DFT results

We ran r2SCAN with HSE06 band edges on a missing P atom in trigonal AlGeP (P3m1) (site 1c at 2/3 1/3 0.41, in the growth that favours it most) and found that its formation energy (E$_F$ = E$_g$/2) is 2.47 eV.
When substitutional Mg on the Al site in rhombohedral K$_2$LiAlH$_6$ (R$\bar{3}$m) (site 3a at 0 0 0, in equilibrium with the phases into which the crystal would decompose) is calculated with r2SCAN with HSE06 band edges, the formation energy (E$_F$ = E$_g$/2) is 1.17 eV.
When Ho on Bi's site in BaBiBS4 (C2/m) (in the growth that favours it most) is calculated with r2SCAN with HSE06 band edges (remark: further charges may be stable), the formation energy (E$_F$ = E$_g$/2) is 0.45 eV.
When substitutional Li on the Mg site in orthorhombic MgScGaO$_4$ (Imma) (in the growth that favours it most) is calculated with r2SCAN with HSE06 band edges (remark: further charges may be stable), the formation energy (E$_F$ = E$_g$/2) is 0.65 eV.
We ran r2SCAN+rVV10 with HSE06 band edges on substitutional F on the Te site in tetragonal Ga$_4$GeSb$_2$Te (I$\bar{4}$2m) (in the growth that favours it most) and found that its formation energy (E$_F$ = E$_g$/2) is 2.16 eV.
We ran r2SCAN with HSE06 band edges on substitutional N on the S site in tetragonal Be$_2$SeS (I$\bar{4}$2d) (in the growth that favours it most) (remark: further charges may be stable) and found that its formation energy (E$_F$ = E$_g$/2) is 0.87 eV.
We ran r2SCAN with HSE06 band edges on H vacancy in BaGaSnH (P3m1) (in equilibrium with the phases into which the crystal would decompose) and found that its formation energy (E$_F$ = E$_g$/2) is 0.21 eV.
We ran r2SCAN with HSE06 band edges on substitutional S on the Cl site in tetragonal ErBi$_2$O$_4$Cl (P4/mmm) (in the growth that favours it most) (remark: further charges may be stable) and found that its formation energy (E$_F$ = E$_g$/2) is 0.81 eV.